| crystal | space group | method | logarithmic volume derivative of the magnetic moment | bulk modulus of elasticity [GPa] |
|---|---|---|---|---|
| WFe2 | P63/mmc | r2SCAN | 1.00 | 226 |
| Sr₆In₂N | Fm-3m, No. 225 | r2SCAN | 0.16 | 26.3 |
| La₃Ti₂O₇ | Fmmm, No. 69 | r²SCAN+U | 0.90 | 166 |
| BaSrNiWO₆ | F-43m, No. 216 | r²SCAN+U | -0.02 | 150 |